First-principles data

[PET-OMAD-S (machine-learned potential)] MgGeSb2 (I-42d): cell volume = 497.3 Å³, number of atoms in the cell = 16, volume per atom = 31.08 Å³
[revPBE] Na2Zn (I4/mcm): cell volume (Z = 4) = 334.2 Å³
[MACE-MPA-0 (machine-learned potential)] BeAg2SnTe4 (I-4): cell volume (Z = 2) = 496.0 Å³
[MS0] Ge2Sn4SiC (Amm2): cell volume (Z = 2) = 400.3 Å³
[vdW-DF3-opt2] LiWN2H2 (P3m1): cell volume (12 atoms) = 105.8 Å³
[r²SCAN+rVV10] Na2CeI6 (R-3): cell volume (hexagonal axes) = 1066 Å³, number of formula units Z = 3
[DFT-r2SCAN] LaAu2Si2 (I4/mmm): cell volume (10 atoms) = 195.7 Å³, volume per atom = 19.57 Å³
[r²SCAN+rVV10] ZnVP2S6 (C2): cell volume = 393.2 Å³, number of formula units Z = 2
[DFT-PBEsol] CsRbAgSb (P21/m): cell volume = 306.0 Å³, number of formula units Z = 2, volume per atom = 38.25 Å³
[Stillinger-Weber (force field)] Cd4STe3 (R3m): cell volume (hexagonal axes) = 756.4 Å³, number of atoms in the cell = 24
[DFT-r2SCAN] LuNi2Si3 (I4/mmm): cell volume = 349.3 Å³, number of atoms in the cell = 24
[AM05] Na2Mg2CS (P4mm): cell volume (Z = 1) = 108.8 Å³
[r²SCAN+U] NiTiO4 (I41md): cell volume (Z = 4) = 230.2 Å³, volume per atom = 9.590 Å³
[DFT-r2SCAN] K2CaMn2Te4 (Cm): cell volume = 604.8 Å³, number of formula units Z = 2
[DFT-PBE] gadolinium borate (P212121): cell volume (20 atoms) = 216.2 Å³
[optB86b-vdW] In3S4 (R-3m): cell volume (hexagonal axes) = 470.0 Å³, number of atoms in the cell = 21
[DFT-r2SCAN] ordered Zr0.5Hf0.5N (P3m1): cell volume (12 atoms) = 141.4 Å³, volume per atom = 11.78 Å³
[DFT-r2SCAN] Co17Al15 (P4/mmm): cell volume = 362.6 Å³, number of formula units Z = 1
[DFT-r2SCAN] La6BiSe7 (R3): cell volume (hexagonal axes) = 1174 Å³, number of atoms in the cell = 42
[DFT-PBE] zinc tin nitride (Pca21): cell volume = 225.1 Å³, number of atoms in the cell = 16
[DFT-PBEsol] V5Ru2Fe (I4/mmm): cell volume = 200.1 Å³, number of formula units Z = 2
[DFT-PBEsol] CdZn4Se3Te2 (R3m): cell volume (hexagonal axes) = 769.7 Å³, number of formula units Z = 3
[PET-OMAD-S (machine-learned potential)] SnSi2Ge3 (Cmc21): cell volume (24 atoms) = 559.2 Å³
[DFT-PBE] Os7Ir2Cu (P-6m2): cell volume = 141.8 Å³, number of formula units Z = 1